Within r²SCAN+rVV10, rhombohedral SnI<sub>3</sub>F [R3m, No. 160] is found to have a volume of the unit cell (hexagonal axes, 15 atoms) of 565.6 Å³.

CuPbAlAs2 [Pmmm] was studied in DFT-r2SCAN, where its unit cell volume equals 129.1 Å³ and its number of formula units Z equals 1.

Within DFT-PBE, MnPtTe2 [P-3m1] is found to have a unit cell volume of 89.27 Å³, a number of formula units Z of 1 and a volume per atom of 22.32 Å³.

Within PET-OMat-S (machine-learned potential), orthorhombic Nb<sub>2</sub>Mo<sub>3</sub>Co<sub>3</sub> [Amm2, No. 38] is found to have a volume of the unit cell (16 atoms) of 233.2 Å³.